Computed values

ZnVSiO5 (P-1) | HSE06 hybrid DFT | computed least direct gap: 2.87 eV
orthorhombic Na$_2$SiO$_3$ (Cmc2$_1$, No. 36) | HSE06 hybrid DFT | computed least direct gap: 6.09 eV
monoclinic Co$_3$(BO$_3$)(PO$_4$) (Cm, No. 8) | HSE06 hybrid DFT | computed least direct gap: 4.59 eV
orthorhombic PbBe$_3$O$_4$ (Ama2, No. 40) | r2SCAN meta-GGA | computed least direct gap: 3.75 eV
Na2Li2NiTeO6 (C2) | HSE06 hybrid DFT | computed least direct gap: 4.27 eV | computed band gap with spin-orbit coupling: 4.22 eV
monoclinic K$_3$CuCd$_2$F$_9$ (C2/m, No. 12) | HSE06 hybrid DFT | computed least direct gap: 4.13 eV
monoclinic CuGa$_2$VN$_4$ (Pc, No. 7) | r2SCAN meta-GGA | computed least direct gap: 0.74 eV
rhombohedral Cs$_2$Ag$_2$MnBr$_6$ (R$\bar{3}$m, No. 166) | HSE06 hybrid DFT | computed least direct gap: 2.80 eV
triclinic C$_{20}$H$_{22}$F$_4$I$_2$N$_4$O$_2$ (P$\bar{1}$, No. 2) | r2SCAN+rVV10 | computed least direct gap: 3.36 eV | computed band gap with spin-orbit coupling: 3.06 eV
rhombohedral TbH$_2$Br (R$\bar{3}$m, No. 166) | GW (G0W0 from r2SCAN) (remark: 4f levels left out) | computed least direct gap: 3.58 eV | quasiparticle weight at valence top: 0.80 | quasiparticle weight at conduction bottom: 0.81
Tl2TiGe3O9 (P63/m) | HSE06 hybrid DFT | computed least direct gap: 4.01 eV | computed band gap with spin-orbit coupling: 3.93 eV | computed least direct gap with spin-orbit coupling: 3.93 eV
BeB2S4 (Pc) | HSE06 hybrid DFT | computed least direct gap: 3.92 eV
Ba3NiO4 (P42/mmc) | r2SCAN+U | computed least direct gap: 1.25 eV
rhombohedral Ac$_2$MgGeO$_6$ (R$\bar{3}$, No. 148) | HSE06 hybrid DFT | computed least direct gap: 5.93 eV | computed band gap with spin-orbit coupling: 5.79 eV | density: 8.82 g/cm³ | energy above competing phases: -1 meV/atom
orthorhombic BiSb$_3$S$_6$ (Pmc2$_1$, No. 26) | HSE06 hybrid DFT | computed least direct gap: 1.77 eV | computed band gap with spin-orbit coupling: 1.48 eV
tetragonal BaAl$_2$Te$_4$ (P4/nbm, No. 125) | r2SCAN+rVV10 | computed least direct gap: 1.93 eV | computed band gap with spin-orbit coupling: 1.69 eV
monoclinic AgSO$_3$F (P2$_1$, No. 4) | GW (G0W0 from r2SCAN) | computed least direct gap: 5.94 eV | quasiparticle weight at valence top: 0.81 | quasiparticle weight at conduction bottom: 0.86 | computed band gap with spin-orbit coupling: 5.70 eV | computed least direct gap with spin-orbit coupling: 5.89 eV
orthorhombic W$_2$Si$_3$O$_{12}$ (Pbcn, No. 60) | r2SCAN meta-GGA | computed least direct gap: 3.45 eV
K3NpV2Se6 (C2/m) | HSE06 hybrid DFT | computed least direct gap: 0.26 eV
trigonal SrSn$_2$P$_2$ (P$\bar{3}$m1, No. 164) | HSE06 hybrid DFT | computed least direct gap: 0.67 eV | computed band gap with spin-orbit coupling: 0.13 eV | computed least direct gap with spin-orbit coupling: 0.65 eV
cubic Li$_2$CuSb (F$\bar{4}$3m, No. 216) | HSE06 hybrid DFT | computed least direct gap: 1.86 eV | computed band gap with spin-orbit coupling: 0.75 eV | computed least direct gap with spin-orbit coupling: 1.66 eV
monoclinic Cs$_3$Bi$_2$PuS$_6$ (C2/m, No. 12) | HSE06 hybrid DFT | computed least direct gap: 2.49 eV
trigonal Ba$_3$Lu$_2$WO$_9$ (P$\bar{3}$m1, No. 164) | HSE06 hybrid DFT | computed least direct gap: 3.84 eV | computed band gap with spin-orbit coupling: 3.71 eV | computed least direct gap with spin-orbit coupling: 3.71 eV
monoclinic SbS$_2$F$_6$ (P2$_1$/c, No. 14) | HSE06 hybrid DFT | computed least direct gap: 3.36 eV
orthorhombic KBeTiS$_3$ (Cmcm, No. 63) | HSE06 hybrid DFT | computed least direct gap: 1.62 eV
monoclinic Sn$_2$SiS$_4$ (P2$_1$/m, No. 11) | HSE06 hybrid DFT | computed least direct gap: 2.43 eV | computed band gap with spin-orbit coupling: 1.95 eV | computed least direct gap with spin-orbit coupling: 2.39 eV [lab value: Sn2SiS4 (monoclinic, P21/c): band gap = 2.0 eV]
orthorhombic ZnSiAsP (I2$_1$2$_1$2$_1$, No. 24) | HSE06 hybrid DFT | computed least direct gap: 1.87 eV | computed band gap with spin-orbit coupling: 1.77 eV
monoclinic RbPr(CO$_3$)$_2$ (C2/c, No. 15) | r2SCAN meta-GGA (remark: 4f levels left out) | computed least direct gap: 4.73 eV
Na4OsN3 (Cc) | HSE06 hybrid DFT | computed least direct gap: 1.79 eV
CePtCl6 (C2/m) | HSE06 hybrid DFT | computed least direct gap: 1.99 eV | computed band gap with spin-orbit coupling: 1.69 eV | computed least direct gap with spin-orbit coupling: 1.69 eV
orthorhombic Y$_2$CuScTe$_5$ (Cmc2$_1$, No. 36) | HSE06 hybrid DFT | computed least direct gap: 0.53 eV | computed band gap with spin-orbit coupling: 0.43 eV | computed least direct gap with spin-orbit coupling: 0.43 eV
Rb2CdVCl6 (Fm-3m) | HSE06 hybrid DFT | computed least direct gap: 2.94 eV